Calculated properties

With DFT-r2SCAN, we obtain for C<sub>2</sub>NbW (Pmc2<sub>1</sub>) (2/2 superlattice) a volume of 11.0 Å³/atom.

With DFT-r2SCAN, we obtain for Y6Pd2Ag (Immm) an interband ε2 (3 eV) of 7.1 and an interband ε2 (5 eV) of 5.7.

With PBEsol0, we obtain for BrTeTl<sub>3</sub> (C2/m) a computed band gap of 1.30 eV.

With DFT-r2SCAN, we obtain for orthorhombic Sb<sub>2</sub>Se<sub>3</sub> a net moment of 0.00 μB/atom.

Calculations on Pt<sub>2</sub>WZn (P4/mmm) with DFT-r2SCAN yield a nearest neighbours (Pt–Zn) of 2.73 Å and a nearest neighbours (W–Pt) of 2.76 Å.

Calculations on CaDy2Te4 (C2/m) with DFT-r2SCAN yield a volume of 35.1 Å³/atom.

Calculations on CuNd₃S₇Sn (#173) with DFT-r2SCAN yield an electron Frohlich coupling of 1.72, an electron polaron binding of 56 meV, an electron polaron mass of 1.5 m_e, a hole Frohlich coupling of 1.72, a hole polaron binding of 55 meV and a hole polaron mass of 1.5 m_e.

Calculations on AuTi<sub>2</sub>V (Ama2) with DFT-r2SCAN yield a volume of 15.9 Å³/atom.

With evGW0 from r2SCAN, we obtain for ordered Sn<sub>1.25</sub>Ge<sub>0.75</sub>O<sub>3</sub> (R-3) a least direct gap by evGW0 of 4.90 eV.

Calculations on the (001) facet of GeNb (P2<sub>1</sub>3) (12.7 Å thick layer) with DFT-r2SCAN yield a surface energy of 1.78 J/m2.

With DFT-r2SCAN, we obtain for AuNb<sub>4</sub>Ta<sub>4</sub> (I4/mmm) a unscreened plasma energy of free electrons of 4.82 eV, a least unscreened plasma energy over polarisations of 4.31 eV, a lowest plasmon of 20.87 eV, a plasmonic quality −ε1/ε2 at 633 nm of 0.29, a sunlight absorbed by an opaque piece of 34 % and a daylight through a 10 nm film of 20 %.

Calculations on CaCu6Ga6 (Immm) with DFT-r2SCAN yield a density of 7.46 g/cm³, an energy above competing phases of -4 meV/atom, a cohesive energy of 3.51 eV/atom and a states at Fermi level of 0.29 per eV per atom.